We ran harmonic phonons (r2SCAN+U, with PBEsol+U's Born charges) on Mn2O5S (space group I4_1/amd) and found that its ratio of the lowest phonon gap's upper edge to its lower (1 if there is no gap) by r2SCAN+U is 1.12, its zero-point energy by r2SCAN+U is 78.9 meV per atom, its vibrational entropy at 298 K by r2SCAN+U is 168.0 J/(mol K) and its harmonic heat capacity at 298 K by r2SCAN+U is 141.6 J/(mol K).
When Li3CoO6 (space group R-3m) is calculated with r2SCAN+U, harmonic, the ratio of the lowest phonon gap's upper edge to its lower (1 if there is no gap) by r2SCAN+U is 1.6, the zero-point energy by r2SCAN+U is 75.3 meV per atom, the vibrational entropy at 298 K by r2SCAN+U is 158 J/(mol K) and the harmonic heat capacity at 298 K by r2SCAN+U is 183 J/(mol K).
We ran harmonic phonons (r2SCAN+U, with PBEsol+U's Born charges) on Li6NiCo2O6F3 (space group C2/m) and found that its ratio of the lowest phonon gap's upper edge to its lower (1 if there is no gap) by r2SCAN+U is 1, its zero-point energy by r2SCAN+U is 71.7 meV per atom, its vibrational entropy at 298 K by r2SCAN+U is 268 J/(mol K) and its harmonic heat capacity at 298 K by r2SCAN+U is 335 J/(mol K).
When CrBO3 (space group R-3c) is calculated with harmonic phonons (r2SCAN+U, with PBE+U's Born charges), the ratio of the lowest phonon gap's upper edge to its lower (1 if there is no gap) by r2SCAN+U is 1.02, the zero-point energy by r2SCAN+U is 107.5 meV per atom, the vibrational entropy at 298 K by r2SCAN+U is 54.5 J/(mol K) and the harmonic heat capacity at 298 K by r2SCAN+U is 73.0 J/(mol K).
We ran harmonic phonons (r2SCAN+U, with PBEsol+U's Born charges) on MnLi2O2F (space group C2/m) and found that its ratio of the lowest phonon gap's upper edge to its lower (1 if there is no gap) by r2SCAN+U is 1, its zero-point energy by r2SCAN+U is 64.3 meV per atom, its vibrational entropy at 298 K by r2SCAN+U is 106.2 J/(mol K) and its harmonic heat capacity at 298 K by r2SCAN+U is 117.0 J/(mol K).
When CrScO3 (space group Pnma) is calculated with harmonic phonons (r2SCAN+U, with PBEsol+U's Born charges), the ratio of the lowest phonon gap's upper edge to its lower (1 if there is no gap) by r2SCAN+U is 1.04, the zero-point energy by r2SCAN+U is 73.5 meV per atom, the vibrational entropy at 298 K by r2SCAN+U is 78.0 J/(mol K) and the harmonic heat capacity at 298 K by r2SCAN+U is 91.5 J/(mol K).
We ran harmonic phonons (r2SCAN+U, with PBEsol+U's Born charges) on CoLi2O3 (space group C2/m) and found that its ratio of the lowest phonon gap's upper edge to its lower (1 if there is no gap) by r2SCAN+U is 1, its zero-point energy by r2SCAN+U is 78.3 meV per atom, its vibrational entropy at 298 K by r2SCAN+U is 79.2 J/(mol K) and its harmonic heat capacity at 298 K by r2SCAN+U is 106.2 J/(mol K).